DFT results

Ni$_4$In$_2$SnBi$_5$ in P-42m by DFT-HSE06 → cell volume (Z = 1) 268.0 Å³
Zr5Ti9S28 in C2/m by r2SCAN+rVV10 → volume of the unit cell 1736 Å³, number of formula units Z 2
BaSrZrGeO$_6$ in F-43m by rigid-ion Morse (force field) → cell volume V 518.1 Å³, number of formula units Z 4
famatinite-type In$_3$GaAs$_4$ by PET-OMat-S (machine-learned potential) → cell volume 449.6 Å³, number of atoms in the cell 16
ReSSe in P-6m2 by PBE+D3(BJ) → unit cell volume (6 atoms) 107.7 Å³, volume per atom 17.94 Å³
SnHgS2 in P-3m1 by DFT-r2SCAN → cell volume 106.9 Å³, number of atoms in the cell 4
CoNi4 in R-3m by DFT-r2SCAN → unit cell volume (hexagonal axes, 15 atoms) 158.2 Å³
Bi$_2$O$_2$Se in I4/mmm by PET-OMAD-S (machine-learned potential) → unit cell volume (10 atoms) 181.8 Å³
HfTiFe$_3$Sb$_2$ in R3m by revTPSS → cell volume (hexagonal axes) 318.2 Å³, number of formula units Z 3, volume per atom 15.15 Å³
CaY$_2$InC in P4/mmm by DFT (LDA) → volume of the conventional unit cell 114.0 Å³, number of atoms in the cell 5, volume per atom 22.81 Å³
FeZnS3O8 in C2 by PBE+U → volume of the conventional unit cell (52 atoms) 818.5 Å³
Pd$_2$Ni in Immm by PET-OMat-S (machine-learned potential) → volume of the unit cell 83.69 Å³, number of atoms in the cell 6
ReB6 in P-6m2 by DFT-PBEsol → volume of the conventional unit cell (7 atoms) 55.93 Å³
TlMoS$_2$ in P6$_3$/mmc by rev-vdW-DF2 → volume of the unit cell (8 atoms) 163.7 Å³
LiLu$_2$Ru in Fm-3m by r2SCAN+rVV10 → conventional cell volume 305.0 Å³, number of formula units Z 4
La2Rh2Ag in P2/m by DFT-HSE06 → cell volume (Z = 1) 118.7 Å³
W$_2$Se$_3$Te in P-6m2 by SCAN+rVV10 → cell volume 260.3 Å³, number of formula units Z 2
CoRu$_5$Ir$_6$ in Immm by DFT-r2SCAN → unit cell volume (24 atoms) 328.6 Å³
Sr12As5N2 in C2/m by r2SCAN+rVV10 → unit-cell volume (38 atoms) 1243 Å³, volume per atom 32.70 Å³
InAuS in Cmme by PBE+D3(BJ) (remark: doubtful: it relaxed to a cell whose proportions differ from the given one's by over 8%) → conventional cell volume 343.7 Å³, number of atoms in the cell 12
rutile GeO$_2$ in P4$_2$/mnm by DFT-PBE → cell volume V (Z = 2) 58.31 Å³
Ga$_2$TaAsO$_8$ in Cmmm by r2SCAN+D3(BJ)-ATM+SOC → unit cell volume (Z = 2) 243.0 Å³
HgGaSbTe in R3m by r2SCAN50 → conventional cell volume (hexagonal axes) 366.2 Å³, number of atoms in the cell 12
Ti$_2$Rh$_6$B in Fm-3m by DFT-r2SCAN → volume of the unit cell 481.0 Å³, number of formula units Z 4
Cd2HfSnO6 in R3 by SevenNet-0 (machine-learned potential) → unit cell volume (hexagonal axes, 30 atoms) 390.7 Å³
Mg$_3$SnO$_4$ in Cmmm by DFT-r2SCAN → volume of the unit cell (Z = 2) 179.1 Å³
Li5SiN3 in C2/m by DFT-r2SCAN → unit-cell volume (36 atoms) 311.0 Å³, volume per atom 8.640 Å³
NbV$_2$C$_2$ in R-3m by DFT-HSE06 → volume of the conventional unit cell (hexagonal axes) 163.1 Å³, number of atoms in the cell 15, volume per atom 10.87 Å³
GePt$_2$S$_4$Se$_2$ in P3m1 by r2SCAN+rVV10 → unit cell volume 182.5 Å³, number of atoms in the cell 9
CaF$_2$ in Fm-3m by PET-MAD-S 1.6 (machine-learned potential) → cell volume 161.9 Å³, number of atoms in the cell 12
irarsite (IrAsS) in P2$_1$3 by PET-OMat-S (machine-learned potential) → volume of the unit cell (Z = 4) 200.3 Å³
LaGeP$_2$ in P2$_1$ by r2SCAN+rVV10 → unit-cell volume 356.6 Å³, number of formula units Z 4